Calculated properties

formula; space group; functional; remark; result
NaHoSnGeTe₄; P2/m; r2SCAN+rVV10; 4f moments left out; net magnetic moment 0.00 μB per formula unit
MgCoCuO₃; Pmn2₁; r2SCAN; "doubtful; another spin order may be lower"; total spin moment 3.96 μB per formula unit
RbKTa₂Te₂O₁₂; Imm2; HSE06; -; total magnetic moment per formula unit 0.00 μB
Li4Ni3Fe4O11; P1; r2SCAN+U; -; magnetic moment 0.00 μB/formula unit
Fe2Pt3Pd3; P4mm; LAK; another spin order may be lower; magnetic moment 9.40 μB per formula unit
ZrAgZn; P4/nmm; r2SCAN; -; total spin moment 0.00 μB per formula unit
FeI₃Cl₄; Imm2; r2SCAN+U+rVV10; -; magnetic moment 0.00 μB/formula unit
ZnMnSn2O6; R3; r2SCAN+U; -; magnetic moment 0.00 μB per formula unit
Y₃B₂; Pmma; r2SCAN; -; magnetic moment 0.00 μB per formula unit
RuCoNi; I4mm; PBE; "doubtful; another spin order may be lower"; magnetic moment per formula unit 1.19 μB
CsReCl₆; R3̄m; PBEsol+SOC; another spin order may be lower; total spin moment 1.85 μB per formula unit
Ti3NbC2N2; Pmm2; HSE06; another spin order may be lower; total spin moment 1.74 μB per formula unit